Simulation summary

1. CoRu3 (P-6m2): DFT-r2SCAN mean Co on-site force constant 120 N/m, mean Ru on-site force constant 249 N/m
2. tavorite lithium iron hydroxyphosphate: r2SCAN+U mean Li on-site force constant 58 N/m, mean Fe on-site force constant 267 N/m, mean H on-site force constant 259 N/m, mean P on-site force constant 990 N/m, mean O on-site force constant 349 N/m
3. BaSr2Mn2Si4O14 (C2): r2SCAN+U mean Ba on-site force constant 104 N/m, mean Sr on-site force constant 118 N/m, mean Mn on-site force constant 323 N/m, mean Si on-site force constant 720 N/m, mean O on-site force constant 292 N/m
4. MnGaCr4S8 (F-43m): DFT-r2SCAN mean Mn on-site force constant 123 N/m, mean Ga on-site force constant 134 N/m, mean Cr on-site force constant 178 N/m, mean S on-site force constant 142 N/m
5. Ba3Bi2Te2S4 (R-3m): r2SCAN+rVV10 mean Ba on-site force constant 77 N/m, mean Bi on-site force constant 75 N/m, mean Te on-site force constant 76 N/m, mean S on-site force constant 60 N/m
6. epsilon-vanadyl phosphate (Cc): DFT-r2SCAN mean V on-site force constant 629 N/m, mean P on-site force constant 938 N/m, mean O on-site force constant 347 N/m
7. Mn4Nb2O9 (P-3c1): r2SCAN+U mean Mn on-site force constant 134 N/m, mean Nb on-site force constant 497 N/m, mean O on-site force constant 189 N/m
8. Rb3W2Cl9 (P63/mmc): r2SCAN+U+rVV10 mean Rb on-site force constant 20 N/m, mean W on-site force constant 276 N/m, mean Cl on-site force constant 82 N/m
9. LuTiO3 perovskite: r2SCAN+U mean Lu on-site force constant 215 N/m, mean Ti on-site force constant 306 N/m, mean O on-site force constant 180 N/m
10. La3In2Ga3O12 (Ia-3d): DFT-r2SCAN mean La on-site force constant 195 N/m, mean In on-site force constant 267 N/m, mean Ga on-site force constant 339 N/m, mean O on-site force constant 186 N/m
11. lutetium molybdate (C2/c): DFT-r2SCAN mean Lu on-site force constant 193 N/m, mean Mo on-site force constant 852 N/m, mean O on-site force constant 257 N/m
12. half-Heusler HfRhBi: DFT-r2SCAN mean Hf on-site force constant 164 N/m, mean Rh on-site force constant 175 N/m, mean Bi on-site force constant 180 N/m
13. 6H-perovskite Ba3TiIr2O9: DFT-r2SCAN mean Ba on-site force constant 93 N/m, mean Ti on-site force constant 200 N/m, mean Ir on-site force constant 586 N/m, mean O on-site force constant 167 N/m
14. SmZnPO (R-3m): DFT-r2SCAN mean Sm on-site force constant 188 N/m, mean Zn on-site force constant 95 N/m, mean P on-site force constant 154 N/m, mean O on-site force constant 147 N/m
15. Ba3SrSb2O9 (P-1): DFT-r2SCAN mean Ba on-site force constant 80 N/m, mean Sr on-site force constant 176 N/m, mean Sb on-site force constant 601 N/m, mean O on-site force constant 179 N/m
16. Ga2SnO4 (Ama2): DFT-r2SCAN mean Ga on-site force constant 367 N/m, mean Sn on-site force constant 156 N/m, mean O on-site force constant 235 N/m
17. Ca4MgAu (F-43m): DFT-r2SCAN mean Ca on-site force constant 44 N/m, mean Mg on-site force constant 34 N/m, mean Au on-site force constant 48 N/m
18. CaAgScS3 (P21/m): DFT-r2SCAN mean Ag on-site force constant 91 N/m, mean Ca on-site force constant 58 N/m, mean Sc on-site force constant 118 N/m, mean S on-site force constant 103 N/m
19. Sr5Bi2Te2S6 (P-3m1): r2SCAN+rVV10 mean Sr on-site force constant 85 N/m, mean Bi on-site force constant 89 N/m, mean Te on-site force constant 85 N/m, mean S on-site force constant 75 N/m
20. Cs3FeBr5 (I4/mcm): r2SCAN+U+rVV10 mean Cs on-site force constant 26 N/m, mean Fe on-site force constant 121 N/m, mean Br on-site force constant 46 N/m
21. Ca3AsP (P21/c): r2SCAN+rVV10 mean Ca on-site force constant 77 N/m, mean As on-site force constant 86 N/m, mean P on-site force constant 96 N/m
22. TlAgZnF6 (P-31c): DFT-r2SCAN mean Tl on-site force constant 284 N/m, mean Ag on-site force constant 53 N/m, mean Zn on-site force constant 170 N/m, mean F on-site force constant 91 N/m
23. SrGaGeH (P3m1): DFT-r2SCAN mean Sr on-site force constant 71 N/m, mean Ga on-site force constant 143 N/m, mean Ge on-site force constant 128 N/m, mean H on-site force constant 60 N/m
24. CuFe2InSe4 (I-42m): DFT-r2SCAN mean Cu on-site force constant 65 N/m, mean Fe on-site force constant 106 N/m, mean In on-site force constant 131 N/m, mean Se on-site force constant 127 N/m
25. rubidium tetrafluoroaurate (I4/mcm): DFT-r2SCAN mean Rb on-site force constant 43 N/m, mean Au on-site force constant 582 N/m, mean F on-site force constant 140 N/m
26. WRu3 (P-6m2): DFT-r2SCAN mean W on-site force constant 226 N/m, mean Ru on-site force constant 200 N/m
27. Zr3GeO (Cmcm): DFT-r2SCAN mean Zr on-site force constant 181 N/m, mean Ge on-site force constant 173 N/m, mean O on-site force constant 129 N/m
28. stannite Cu2HgSiTe4: r2SCAN+rVV10 mean Cu on-site force constant 71 N/m, mean Hg on-site force constant 63 N/m, mean Si on-site force constant 169 N/m, mean Te on-site force constant 130 N/m
29. V3Co20B6 (Fm-3m): DFT-r2SCAN mean V on-site force constant 128 N/m, mean Co on-site force constant 205 N/m, mean B on-site force constant 181 N/m
30. barium bromate (C2/c): DFT-r2SCAN mean Ba on-site force constant 87 N/m, mean Br on-site force constant 646 N/m, mean O on-site force constant 219 N/m
31. Mg6Se5S (C2/m): DFT-r2SCAN mean Mg on-site force constant 64 N/m, mean Se on-site force constant 95 N/m, mean S on-site force constant 86 N/m
32. ordered Sr0.2Ca0.8O (C2/m): DFT-r2SCAN mean Sr on-site force constant 157 N/m, mean Ca on-site force constant 140 N/m, mean O on-site force constant 114 N/m